- BeCd2Te3 (#36): hybrid DFT (HSE06) onset of strong absorption (10 per μm) 3.216 eV, reflectance at 589 nm 24.00 %, refractive index at 589 nm 2.920, extinction coefficient at 589 nm 0.001, refractive index at 193 nm 1.774, extinction coefficient at 193 nm 2.464
- BaTiAs2O8 (#12): DFT (LDA) onset of strong absorption (10 per μm) 3.494 eV, reflectance at 589 nm 13.76 %, refractive index at 589 nm 2.179, extinction coefficient at 589 nm 0.000, refractive index at 193 nm 2.038, extinction coefficient at 193 nm 0.852